DFT results

MgSiN₂ (P3m1, #156) by PBE+D3(BJ) -> volume of the unit cell 43.82 Å³, number of atoms in the cell 4, volume per atom 10.95 Å³
Ag2NpI6 (R3) by r²SCAN+rVV10 -> volume of the unit cell (hexagonal axes) 973.1 Å³, number of formula units Z 3
BaCF (C2/m, #12) by DFT-PBEsol -> volume of the unit cell (12 atoms) 250.0 Å³
LaSbO2I2 (Cm) by r²SCAN+rVV10 -> volume of the unit cell 313.3 Å³, number of formula units Z 2, volume per atom 26.11 Å³
OsHCl₆ (C2/m, #12) by HSE06+D3 -> volume of the unit cell (16 atoms) 403.7 Å³, volume per atom 25.23 Å³
MgSn3O4 (P4mm) by rev-vdW-DF2 -> volume of the unit cell 143.4 Å³, number of formula units Z 1
C₂₆H₂₆Br₂O₂P₂ (P1̄, #2) by r²SCAN+rVV10 -> volume of the unit cell 605.5 Å³, number of formula units Z 1
Ni₄As₅Se₃ (R3, #146) by DFT (r2SCAN) -> volume of the unit cell (hexagonal axes) 590.4 Å³, number of atoms in the cell 36